Q: What does r²SCAN+U give for rhombohedral Sr6InCr(BO3)6 (No. 148)?
A: The magnetic moment is 0.09 μ_B/atom.

Task: estimate the r²SCAN result for Ti4Nb2C3P3 (C2/c).
Answer: Ti 3d partial density of states at the Fermi level per eV per Ti atom 0.52, Nb 4d partial density of states at the Fermi level per eV per Nb atom 0.47, C 2p partial density of states at the Fermi level per eV per C atom 0.066 and P 3p partial density of states at the Fermi level per eV per P atom 0.13

Q: What does r²SCAN + spin-orbit coupling give for orthorhombic Ge2SeS (No. 26) (remark: The undoped crystal's own electrons and holes change the coefficient by 10 μV/K or more up to 10¹⁸ per cm³ at 900 K, and the second set's often at heavier doping and lower temperature too. Those values hang on the gap, and on giving electrons and holes the same relaxation time. r2SCAN usually makes a gap too narrow. HSE06 gives these bands a gap of 1.51 eV)?
A: The undoped Seebeck coefficient at 600 K in the density-of-states scattering model is -725 uV/K and the undoped Seebeck coefficient at 900 K in the density-of-states scattering model is -460 uV/K.

Q: What does r²SCAN give for TaNbMoMn (F-43m)?
A: The magnitude of the Ta spin magnetic moment with spin-orbit coupling is 0.27 Bohr magnetons, the magnitude of the Nb spin magnetic moment with spin-orbit coupling is 0.32 Bohr magnetons, the magnitude of the Mo spin magnetic moment with spin-orbit coupling is 0.17 Bohr magnetons, the magnitude of the Mn spin magnetic moment with spin-orbit coupling is 1.36 Bohr magnetons and the total spin moment (SOC included) is 0.65 μB per formula unit.

Task: estimate the r²SCAN+rVV10 result for amorphous Ta58Ti30Nb12 oxide (remark: a learned potential made the glass).
Answer: mass per unit volume 6.196 g cm⁻³, modulus of elasticity in tension 87.430 GPa, average cation coordination number 5.494, mean bond distance 1.944 Å and energy of formation -3.064 eV atom⁻¹

Q: What does r²SCAN give for rhombohedral Mg3Pd2Ga7 (No. 166)?
A: The ρλ along the worst axis is 18.5 ×10⁻¹⁶ Ω m².

Q: What does r²SCAN give for calcite CaCO3?
A: The root-mean-square displacement of Ca along one axis at 0 K is 0.050 Å, the root-mean-square displacement of C along one axis at 0 K is 0.054 Å and the root-mean-square displacement of O along one axis at 0 K is 0.067 Å.

Task: estimate the r²SCAN+rVV10 result for tetragonal HfGeTe (No. 129).
Answer: pressure coefficient dω/dp of the highest optical phonon 3.0 cm-1/GPa, Gruneisen parameter of the highest phonon mode 1.40, minimum mode Grüneisen parameter for frequencies at or above 50 cm-1 1.1 and K 101 GPa

Q: What does r²SCAN give for Ce2HfO6 (P-3m1) (-3% uniaxial strain along [0001])?
A: The theoretical smallest direct gap is 1.943 eV.

Q: What does r²SCAN give for orthorhombic Mg6ZrSn (No. 38)?
A: The DOS at EF with SOC is 0.42 per eV per atom.

Q: What does r²SCAN + spin-orbit coupling give for hexagonal La4NS3Cl3 (No. 186)?
A: The valence-band spin splitting Δv is 17 meV and the SOC-induced conduction-band spin splitting is 0.00 meV.

Task: estimate the r²SCAN result for tetragonal Sc4RuCu3 (No. 123).
Answer: 3d orbital population per Sc atom (occupied states) 1.9, EF-referenced center of mass of the occupied Sc 3d partial DOS -1.97 eV, 4d orbital population per Ru atom (occupied states) 7.6, EF-referenced center of mass of the occupied Ru 4d partial DOS -2.06 eV, 3d orbital population per Cu atom (occupied states) 9.7 and EF-referenced center of mass of the occupied Cu 3d partial DOS -3.38 eV

Task: estimate the r²SCAN+rVV10 with HSE06 band edges result for a Te antisite on the Sb site (TeSb) in monoclinic BiSbTe3 (No. 10) (under the most favorable growth conditions for the defect) (remark: further charges may be stable).
Answer: formation energy with the Fermi level at midgap 0.59 eV

Task: estimate the HSE06 + spin-orbit coupling result for hole carriers in rock salt CaS.
Answer: Seebeck coefficient at room temperature and a carrier concentration of 1e+18 cm⁻³ 516 uV/K, Seebeck coefficient at room temperature and a carrier concentration of 1e+19 cm⁻³ 321 uV/K, Seebeck coefficient at room temperature and a carrier concentration of 1e+20 cm⁻³ 150 uV/K and Seebeck coefficient at room temperature and a carrier concentration of 1e+21 cm⁻³ 54 uV/K

Task: estimate the r²SCAN result for monoclinic Mg3In4Ga (No. 12).
Answer: average volume of magnesium atoms by Bader partitioning 8.7 Å^3, average volume of indium atoms by Bader partitioning 33.0 Å^3 and average volume of gallium atoms by Bader partitioning 29.6 Å^3

Q: What does SevenNet-0 (machine-learned potential) give for orthorhombic TaRh2B4 (No. 71) (uniaxially strained by +1.5% along [001]) (remark: doubtful: it relaxed to a cell whose proportions differ from the given one's by over 8%)?
A: The cell volume per atom is 9.8 A^3/atom.

Task: estimate the r²SCAN result for Mg on Ga's site next to Te on As's site in zinc-blende GaAs (F-43m).
Answer: binding energy Eb for (Mg(Ga)–Te(As))[0] formed from Mg(Ga)[1-] + Te(As)[1+] (> 0 is attractive) 0.44 eV

Q: What does r²SCAN+rVV10 give for the Sn (100)/ML phosphorene junction?
A: The ideal work of separation (unrelaxed) is 0.473 J m⁻², the interlayer spacing at the contact is 3.252 Å, the contact work function is 4.192 eV and the vacuum level shift on adding the 2D layer is 0.335 eV.

Task: estimate the r²SCAN result for tetragonal Mn5Ga2Si (No. 139).
Answer: compression modulus 127 GPa

Q: What does r²SCAN give for tetragonal MgSc3Cu2 (No. 123) (constrained to the MgSc3Ru2 lattice)?
A: The phonon-limited basal-plane resistivity at room temperature is 32.31 μΩ·cm, the ρc (phonon-limited, 300 K) is 38.83 μΩ·cm, the dimensionless electron–phonon coupling λel-ph is 0.453 and the electron mean free path at room temperature is 4.504 nm.

Q: What does r²SCAN give for hexagonal RbCd(CO3)F (No. 187)?
A: The principal EFG component Vzz at the F site is 9.82 ×10²¹ V/m² and the EFG asymmetry parameter η at the F site is 0.00.

Task: estimate the r²SCAN + spin-orbit coupling result for electrons in BaGaAlS4 (P4/nbm).
Answer: Seebeck coefficient at room temperature and a carrier concentration of 1e+18 cm⁻³ -380 uV/K, Seebeck coefficient at room temperature and a carrier concentration of 1e+19 cm⁻³ -192 uV/K and Seebeck coefficient at room temperature and a carrier concentration of 1e+20 cm⁻³ -58 uV/K

Task: estimate the r²SCAN result for tetragonal ScIn2Ga (No. 123).
Answer: In quadrupolar coupling constant CQ (absolute value) 187 MHz, highest In NQR frequency 31.0 MHz, principal EFG component Vzz at the Ga site 6.97 ×10²¹ V/m², EFG asymmetry parameter η at the Ga site 0.00, Ga quadrupolar coupling constant CQ (absolute value) 28.8 MHz and highest Ga NQR frequency 14.4 MHz

Q: What does r²SCAN give for the (10-14) surface of TmAg3Cl6 (R-3)?
A: The surface energy per unit area is 0.17 J m⁻².

Q: What does r²SCAN with HSE06 band edges give for In substituting for Zn (InZn) in spinel ZnAl2S4 (under the most favorable growth conditions for the defect)?
A: The formation energy with the Fermi level at midgap is -0.01 eV.

Q: What does r²SCAN give for monoclinic SrBe6ON4 (No. 15)?
A: The cell volume per atom is 8.3 A^3/atom.

Task: estimate the r²SCAN+rVV10 result for VSCl (C2/m) (remark: without scattering by spins).
Answer: a-axis lattice thermal conductivity at room temperature (r2SCAN, phonon BTE) 1.99 W m-1 K-1, BTE-calculated b-direction phonon thermal conductivity κph at room temperature in r2SCAN 23.71 W m-1 K-1, c-axis lattice thermal conductivity at room temperature from the Boltzmann transport equation with r2SCAN 14.08 W m-1 K-1, Tr(κL)/3 of the isotopically pure material at room temperature (BTE, r2SCAN functional) 13.32 W m-1 K-1 and highest principal lattice thermal conductivity (LTC) at room temperature from an r2SCAN phonon BTE calculation 23.71 W m-1 K-1

Q: What does r²SCAN+rVV10 with HSE06 band edges give for Ba vacancy in Ba2ZnBi2 (Ibam) (in the growth that favours it most)?
A: The formation energy at the VBM for charge state 0 is 1.67 eV, the formation energy at the VBM for charge state -1 is 1.68 eV and the formation energy at the VBM for charge state -2 is 1.73 eV.

Q: What does r²SCAN give for hexagonal Re3Fe (No. 194)?
A: The crystal density is 18.44 g cm⁻³, the E_compound − E_competing phases is 75 meV per atom, the cohesive energy per atom is 6.75 eV atom⁻¹ and the density of states at the Fermi energy is 0.83 per eV per atom.

Q: What does r²SCAN+rVV10 give for tetragonal Li2InAlTe4 (No. 82)?
A: The B/G ratio is 2.32, the longitudinal sound velocity is 3.25 km/s, the transverse speed of sound is 1.70 km/s, the Debye velocity is 1.90 km/s, the characteristic Debye temperature Θ is 180 K and the minimum phonon thermal conductivity is 0.37 W m-1 K-1.

Q: What does r²SCAN give for ZrFe5Si3 (P63/m) (along: 0 0 1)?
A: The c-axis ideal tensile strength σ_ideal is 26.52 GPa and the strain at ultimate tensile strength (UTS) is 60 %.

Task: estimate the r²SCAN result for orthorhombic Y3IrSn (No. 63).
Answer: density of states at the Fermi level 0.81 per eV per atom